{"compound": "MnFeB", "space_group": "Pmma", "method": "r2SCAN", "total magnetic moment [μB/formula unit]": 4.85}
{"compound": "CuCo₂Ge₂", "space_group": "Pmma", "method": "PBE", "total magnetic moment [μB/formula unit]": 0.54}
{"compound": "diiron carbide", "space_group": "I4/mcm", "method": "AM05", "remark": "another spin order may be lower", "total magnetic moment [μB/formula unit]": 3.38}
{"compound": "LaGeBi", "space_group": "Cmcm", "method": "rev-vdW-DF2", "total magnetic moment [μB/formula unit]": 0.00}
{"compound": "Be₂ZnAs₂", "space_group": "P3̄m1", "method": "r2SCAN", "total magnetic moment [μB/formula unit]": 0.00}
{"compound": "FeCo₄Pt", "space_group": "P6/mmm", "method": "r2SCAN", "total magnetic moment [μB/formula unit]": 10.81}
{"compound": "CaNbVO6", "space_group": "Cm", "method": "r2SCAN+rVV10", "total magnetic moment [μB/formula unit]": 0.00}
{"compound": "Ti₁₁IrO₂₄", "space_group": "C2", "method": "r2SCAN+U", "total magnetic moment [μB/formula unit]": 0.00}
{"compound": "SrSnN₂", "space_group": "Pna2₁", "method": "HSE06", "total magnetic moment [μB/formula unit]": 0.00}
{"compound": "Cu₃Pt₃Ru₄Ir₂O₂₄", "space_group": "Immm", "method": "r2SCAN", "remark": "the magnetic order is undecided", "total magnetic moment [μB/formula unit]": 1.55}
{"compound": "Fe₃Ga₂", "space_group": "R3̄m", "method": "HSE06", "remark": "doubtful: the cells may be in different spin or electronic states, so their differences needn't come from the stated change", "total magnetic moment [μB/formula unit]": 7.99}
{"compound": "ScPtCd", "space_group": "Cmcm", "method": "r2SCAN", "total magnetic moment [μB/formula unit]": 0.00}
{"compound": "ScHSe", "space_group": "P6₃/mmc", "method": "PBE", "total magnetic moment [μB/formula unit]": 0.00}
{"compound": "Au3AsI", "space_group": "R-3m", "method": "r2SCAN+D4", "total magnetic moment [μB/formula unit]": 0.00}
{"compound": "Ba₃Ti₃O₈", "space_group": "P3̄m1", "method": "r2SCAN", "total magnetic moment [μB/formula unit]": 0.00}
{"compound": "Y₄As₃", "space_group": "R3̄m", "method": "optB86b-vdW", "total magnetic moment [μB/formula unit]": 0.00}